DFT results

α-Na₂MoO₄ was studied in r2SCAN+U+rVV10, where its cell volume V equals 733.6 Å³, its number of formula units Z equals 8 and its volume per atom equals 13.10 Å³.

Within RPBE, AuPdIn (space group F-43m, No. 216) is found to have a cell volume V (Z = 4) of 265.8 Å³ and a volume per atom of 22.15 Å³.

MgNb₂Rh₃ (space group P4/mmm, No. 123) was studied in HISS, where its cell volume V (6 atoms) equals 90.82 Å³ and its volume per atom equals 15.14 Å³.

WZn3As4 (space group P-1) was studied in r2SCAN+rVV10, where its cell volume V equals 615.4 Å³ and its number of atoms in the cell equals 32.

Within LDA, Y₃Zr (space group Pm-3m, No. 221) is found to have a cell volume V (Z = 1) of 107.2 Å³.

Within sX-LDA, HgSiS (space group Pmn2₁, No. 31) is found to have a cell volume V of 128.9 Å³, a number of formula units Z of 2 and a volume per atom of 21.48 Å³.

Within MS2, CdAs₂ (space group I4₁22, No. 98) is found to have a cell volume V of 297.0 Å³ and a number of atoms in the cell of 12.

Na₂AgCl₃ (space group Fmmm, No. 69) was studied in r2SCAN, where its cell volume V equals 522.3 Å³ and its number of atoms in the cell equals 24.

PdScAlTe5 (space group P-3m1) was studied in r2SCAN+rVV10, where its cell volume V (16 atoms) equals 461.4 Å³.

VCuAl₂ (space group P4/mmm, No. 123) was studied in PET-MAD-S 1.6 (machine-learned potential), where its cell volume V (4 atoms) equals 53.39 Å³.

Sr₃CaMg₂Se₆ (space group C2, No. 5) was studied in r2SCAN, where its cell volume V equals 640.8 Å³ and its number of atoms in the cell equals 24.

ScAg₂Al (space group Fm-3m, No. 225) was studied in PBEsol, where its cell volume V (Z = 4) equals 275.8 Å³.

Within MACE-MPA-0 (machine-learned potential), Hf₃ZrO₈ (space group P1, No. 1) is found to have a cell volume V of 136.8 Å³ and a number of formula units Z of 1.

ZrRhGa (space group P6₃/mmc, No. 194) was studied in vdW-DF-cx, where its cell volume V (6 atoms) equals 96.61 Å³.

Within r2SCAN+rVV10, Cs₂Zn₃GeP₄ (space group C222, No. 21) is found to have a cell volume V of 475.4 Å³, a number of atoms in the cell of 20 and a volume per atom of 23.77 Å³.

Within PBEsol, Mn₂AuZn (space group P4/mmm, No. 123) is found to have a cell volume V (Z = 1) of 57.21 Å³.

HfNb₃P₂ (space group I4mm, No. 107) was studied in r2SCAN+SOC, where its cell volume V equals 197.3 Å³, its number of formula units Z equals 2 and its volume per atom equals 16.44 Å³.

Within TM, ScAgS₂ (space group P-42₁m, No. 113) is found to have a cell volume V (Z = 2) of 150.9 Å³ and a volume per atom of 18.87 Å³.

Within PET-OMAD-S (machine-learned potential), Cs₃LuBr₆ (space group Fm-3m, No. 225) is found to have a cell volume V (40 atoms) of 1743 Å³ and a volume per atom of 43.58 Å³.

Na₂SrThCl₈ (space group P2/m, No. 10) was studied in r2SCAN+rVV10, where its cell volume V (12 atoms) equals 351.8 Å³.

Within HISS, YAgSi (space group P63/mmc) is found to have a cell volume V of 124.1 Å³ and a number of atoms in the cell of 6.

Ni₂OF₃ (space group Amm2, No. 38) was studied in HSE06, where its cell volume V equals 132.8 Å³ and its number of atoms in the cell equals 12.

ZrSiSe (space group P4/nmm, No. 129) was studied in r2SCAN, where its cell volume V equals 114.5 Å³ and its number of atoms in the cell equals 6.

Within PET-MAD-S 1.6 (machine-learned potential), Sr₄SeS₂Te (space group Pmmm, No. 47) is found to have a cell volume V (8 atoms) of 246.8 Å³ and a volume per atom of 30.85 Å³.